[r²SCAN] Ir2Pd3 (R-3m): distance to the convex hull = 31 meV per atom, cohesive energy Ec = 5.28 eV per atom, DOS(EF) = 1.26 per eV per atom, band-structure Sommerfeld coefficient γ_band = 14.85 mJ/(mol K²), volumetric mass density = 16.03 g/cm3, E_form (SOC) = 0.025 eV per atom
[PBEsol+DMFT] NiB₄ (R3̄m, No. 166): electronic heat capacity coefficient = 1.955 mJ/(mol K²)